Computed values

With DFT-PBEsol, we obtain for glaserite-type Na<sub>2</sub>BaMgP<sub>2</sub>O<sub>8</sub> in P-3m1, #164 a unit cell volume of 170.0 Å³, a number of atoms in the cell of 14 and a volume per atom of 12.14 Å³. Calculations on PaRhZn in P6<sub>3</sub>/mmc, #194 with DFT (r2SCAN) yield a cell volume V of 109.8 Å³ and a number of atoms in the cell of 6. Calculations on Be<sub>2</sub>AlF<sub>7</sub> in P2<sub>1</sub>, #4 with r²SCAN+rVV10 yield a unit cell volume (Z = 2) of 232.2 Å³ and a volume per atom of 11.61 Å³. Calculations on Li<sub>3</sub>Cu<sub>2</sub>Al<sub>5</sub>Se<sub>4</sub>S<sub>6</sub> in C222, #21 with hybrid DFT (HSE06) yield a volume of the unit cell of 815.6 Å³ and a number of atoms in the cell of 40. With PET-OMat-S (machine-learned potential), we obtain for Al<sub>2</sub>BN<sub>3</sub> in P3m1, #156 a volume of the conventional unit cell of 109.8 Å³ and a number of atoms in the cell of 12. Calculations on Mg5TaO3N3 in Cm with r²SCAN+rVV10 yield a cell volume of 234.7 Å³, a number of atoms in the cell of 24 and a volume per atom of 9.780 Å³. With r²SCAN+SOC, we obtain for Hf3ZrZn2In5 in Pm a unit cell volume of 224.9 Å³, a number of formula units Z of 1 and a volume per atom of 20.45 Å³. With DFT-PBE, we obtain for pyrite-type SiAs2 in Pa-3 a cell volume V (Z = 4) of 227.3 Å³. Calculations on SnIF in P3m1, #156 with DFT (r2SCAN) yield a volume of the unit cell of 77.94 Å³ and a number of atoms in the cell of 3. Calculations on C<sub>34</sub>H<sub>22</sub>N<sub>2</sub>S<sub>6</sub> in P-1, #2 with r²SCAN+rVV10 yield a unit cell volume (Z = 1) of 668.8 Å³. With HSE12s, we obtain for NbTiMo2 in Imm2 a cell volume of 128.7 Å³ and a number of formula units Z of 2. Calculations on SnSi<sub>3</sub> in P-4m2, #115 with DFT-PBEsol yield a unit-cell volume of 72.58 Å³, a number of formula units Z of 1 and a volume per atom of 18.14 Å³. With MACE-MPA-0 (machine-learned potential), we obtain for YSc<sub>2</sub>AlN<sub>4</sub> in Pmmm, #47 a unit cell volume (Z = 1) of 93.31 Å³ and a volume per atom of 11.66 Å³. Calculations on hcp magnesium metal in P6<sub>3</sub>/mmc, #194 with DFT-PBE yield a cell volume of 45.78 Å³ and a number of atoms in the cell of 2. Calculations on CuSn<sub>2</sub>S<sub>4</sub> in Fd-3m, #227 with r²SCAN+rVV10 yield a volume of the unit cell of 1172 Å³ and a number of atoms in the cell of 56. Calculations on ZrWMo in Imma, #74 with DFT (r2SCAN) yield a unit cell volume of 220.6 Å³ and a number of atoms in the cell of 12. Calculations on PbInO<sub>3</sub> in Pm-3m, #221 with DFT-PBEsol yield a conventional cell volume of 71.68 Å³ and a number of formula units Z of 1. With r²SCAN+U+rVV10, we obtain for AgMnCl<sub>5</sub> in Cc, #9 a cell volume (Z = 4) of 655.5 Å³. Calculations on Tl<sub>2</sub>CdSnSe<sub>4</sub> in I-42m, #121 with RPBE yield a unit cell volume of 520.8 Å³ and a number of atoms in the cell of 16. Calculations on NiAu<sub>8</sub> in I4/mmm, #139 with DFT-PBEsol yield a unit cell volume of 293.3 Å³ and a number of atoms in the cell of 18. With DFT (LDA), we obtain for RbTl2Bi in Fm-3m a unit cell volume of 508.2 Å³ and a number of atoms in the cell of 16. With DFT-PBE, we obtain for NbHfO₄ in P4/mmm, tetragonal a conventional cell volume of 64.13 Å³, a number of atoms in the cell of 6 and a volume per atom of 10.69 Å³. Calculations on RuTl₂Cl₂Br₄ in C2/m, monoclinic with DFT (r2SCAN) yield a unit cell volume (18 atoms) of 523.1 Å³. Calculations on LuTaO4 in P21 with DFT-PBE yield a unit cell volume of 142.8 Å³, a number of atoms in the cell of 12 and a volume per atom of 11.90 Å³. With DFT-PBEsol, we obtain for Sc<sub>4</sub>PAsBiSb in P2/m, #10 a unit cell volume (Z = 1) of 175.0 Å³ and a volume per atom of 21.88 Å³. With DFT (r2SCAN), we obtain for CsAs<sub>4</sub>F<sub>13</sub> in I-4, #82 a conventional cell volume of 610.2 Å³ and a number of formula units Z of 2. Calculations on Cr<sub>3</sub>(P<sub>2</sub>O<sub>7</sub>)<sub>2</sub> in P-1, #2 with r²SCAN+U yield a unit-cell volume of 244.4 Å³, a number of atoms in the cell of 21 and a volume per atom of 11.64 Å³. Calculations on Ta5N3 in P31m with DFT (r2SCAN) yield a unit cell volume of 304.3 Å³, a number of atoms in the cell of 24 and a volume per atom of 12.68 Å³. Calculations on Hg<sub>2</sub>Zn<sub>2</sub>S<sub>3</sub>Se in R3m, #160 with DFT-PBEsol yield a cell volume (hexagonal axes) of 551.7 Å³, a number of formula units Z of 3 and a volume per atom of 22.99 Å³. Calculations on Tl₂LaRbBr₆ in R3, rhombohedral with DFT (r2SCAN) yield a unit-cell volume (hexagonal axes, Z = 3) of 1262 Å³. With DFT (r2SCAN), we obtain for CmTeF in P4/nmm, #129 a volume of the unit cell of 132.3 Å³ and a number of atoms in the cell of 6. With r²SCAN+D3(BJ), we obtain for Na<sub>2</sub>Pd<sub>3</sub>O<sub>4</sub> in Immm, #71 a unit cell volume of 215.4 Å³, a number of atoms in the cell of 18 and a volume per atom of 11.97 Å³.